First-principles data

Q: What does r²SCAN give for Cu6GaO8Cl (space group Fm-3m)?
A: The unit-cell volume is 721.9 Å³ and the number of atoms in the cell is 64.

Q: What does r²SCAN give for Heusler MnCo2Ge?
A: The volume of the unit cell is 183.9 Å³ and the number of formula units Z is 4.

Task: estimate the r²SCAN result for rock salt calcium sulphide.
Answer: unit cell volume (8 atoms) 185.7 Å³

Task: estimate the r2SCAN+rVV10 result for FeIrMnGa (space group F-43m).
Answer: volume of the unit cell 213.9 Å³ and number of atoms in the cell 16

Q: What does PBE give for TiNbCoAl3 (space group Amm2, no. 38)?
A: The unit-cell volume is 181.7 Å³, the number of atoms in the cell is 12 and the volume per atom is 15.14 Å³.

Q: What does r²SCAN give for BaCu2InSe4 (space group I-42m)?
A: The volume of the unit cell is 406.8 Å³ and the number of formula units Z is 2.

Task: estimate the MACE-MPA-0 (machine-learned potential) result for ScPt2Zn3 (space group Cmmm).
Answer: volume of the unit cell 197.1 Å³ and number of formula units Z 2

Task: estimate the r²SCAN result for Sm2Mo2C3 (space group C2/m, no. 12).
Answer: conventional cell volume 217.6 Å³ and number of atoms in the cell 14

Q: What does rVV10 give for TaSn2S4Se2 (space group Cm, no. 8)?
A: The cell volume V is 439.3 Å³ and the number of formula units Z is 2.

Q: What does PBE give for HfZr2TiO8 (space group Amm2, no. 38)?
A: The cell volume V is 268.2 Å³, the number of formula units Z is 2 and the volume per atom is 11.17 Å³.

Task: estimate the HSE06 result for LaLuCu2O2Te2 (space group P4mm, no. 99).
Answer: unit cell volume 155.1 Å³, number of atoms in the cell 8 and volume per atom 19.39 Å³

Q: What does PBE give for ScTiFe2O6 (space group R3, no. 146) (remark: not the ground state)?
A: The unit-cell volume (hexagonal axes, Z = 3) is 327.2 Å³.

Q: What does LDA give for Al3PAs2 (space group I-4m2)?
A: The unit-cell volume is 260.1 Å³, the number of atoms in the cell is 12 and the volume per atom is 21.67 Å³.

Task: estimate the r2SCAN+rVV10 result for CsCoFeO4 (space group I-4, no. 82).
Answer: conventional cell volume 269.9 Å³, number of formula units Z 2 and volume per atom 19.28 Å³

Q: What does r2SCAN+rVV10 give for InAlS2 (space group I4/mcm, no. 140)?
A: The conventional cell volume is 363.7 Å³, the number of formula units Z is 4 and the volume per atom is 22.73 Å³.

Q: What does PBEsol give for Ag3Sb (space group P6_3/mmc, no. 194)?
A: The volume of the conventional unit cell is 149.3 Å³ and the number of atoms in the cell is 8.

Q: What does SevenNet-l3i5 (machine-learned potential) give for BaSrLa2Au4Sn4 (space group C2/m, no. 12)?
A: The unit cell volume is 692.8 Å³ and the number of formula units Z is 2.

Q: What does r²SCAN give for Ga3AlP3N (space group R3m, no. 160)?
A: The volume of the conventional unit cell (hexagonal axes, Z = 3) is 425.1 Å³.

Task: estimate the PET-OMat-S (machine-learned potential) result for AuCu3-type ThSn3.
Answer: cell volume 108.2 Å³ and number of atoms in the cell 4

Task: estimate the r²SCAN result for Th7Co4Ge2Si7 (space group Pm, no. 6).
Answer: unit cell volume (Z = 1) 411.0 Å³

Task: estimate the PBEsol result for TiCrAs (space group P-62m, no. 189).
Answer: unit cell volume 122.5 Å³ and number of formula units Z 3

Task: estimate the r2SCAN+rVV10 result for ordered PbSnSe1.5Te0.5 (space group Pmmm, no. 47).
Answer: volume of the unit cell 232.9 Å³ and number of atoms in the cell 8

Task: estimate the r2SCAN+rVV10 result for Ca6Te5 (space group C2/m, no. 12).
Answer: conventional cell volume (22 atoms) 742.5 Å³

Q: What does MACE-MPA-0 (machine-learned potential) give for antimony sulfide (space group P2_1/m, no. 11) (remark: doubtful: it relaxed to a cell whose proportions differ from the given one's by over 8%)?
A: The volume of the unit cell is 278.9 Å³, the number of formula units Z is 2 and the volume per atom is 27.89 Å³.